Simulation summary

DFT-LDA run on tetragonal Na2TlNbO4 (space group I-42m) finished: unit cell volume (16 atoms) = 245.3 Å³
TM run on LaAlO (space group P4/nmm) finished: unit cell volume (Z = 2) = 131.7 Å³, volume per atom = 21.96 Å³
DFT (PBEsol) run on orthorhombic tantalum disilicide (space group Cmcm) finished: unit cell volume (12 atoms) = 176.8 Å³
r2SCAN meta-GGA run on tetragonal Ca4Ti3O10 (space group I4/mmm) finished: unit cell volume (Z = 2) = 404.2 Å³
PET-OMat-S (machine-learned potential) run on orthorhombic Cs2PdAs2 (space group Cmcm) finished: unit cell volume (Z = 4) = 715.7 Å³
SevenNet-0 (machine-learned potential) run on cubic barium zirconate finished: unit cell volume = 77.02 Å³, number of formula units Z = 1
r2SCAN meta-GGA run on fluorite-type copper dialuminide (space group Fm-3m) finished: unit cell volume (Z = 4) = 188.6 Å³, volume per atom = 15.72 Å³
r2SCAN meta-GGA run on orthorhombic BaCu2S2 (space group Fddd) finished: unit cell volume (Z = 8) = 800.8 Å³, volume per atom = 20.02 Å³
HISS run on Ca2Sn3Al (space group P1) finished: unit cell volume (6 atoms) = 161.6 Å³, volume per atom = 26.93 Å³
r2SCAN+U run on triclinic Li3MnCr2O6 (space group P-1) finished: unit cell volume (12 atoms) = 106.7 Å³
SevenNet-l3i5 (machine-learned potential) run on CdZnSc4O8 (space group F-43m) finished: unit cell volume = 719.0 Å³, number of atoms in the cell = 56
HSE06 hybrid DFT run on tetragonal Hf2TaC3 (space group I4/mmm) finished: unit cell volume (Z = 2) = 143.1 Å³, volume per atom = 11.92 Å³
r2SCAN meta-GGA run on orthorhombic YZn2Al2 (space group Fmmm) finished: unit cell volume = 362.8 Å³, number of formula units Z = 4
r2SCAN meta-GGA run on orthorhombic Ru3AlGe2 (space group Cmmm) finished: unit cell volume = 160.7 Å³, number of formula units Z = 2, volume per atom = 13.39 Å³
r2SCAN+rVV10 run on tetragonal Y4BiTe7 (space group P-4m2) finished: unit cell volume = 348.5 Å³, number of formula units Z = 1
DFT-LDA run on Ba3Ta2Se9 (space group P21/c) finished: unit cell volume = 1484 Å³, number of atoms in the cell = 56, volume per atom = 26.50 Å³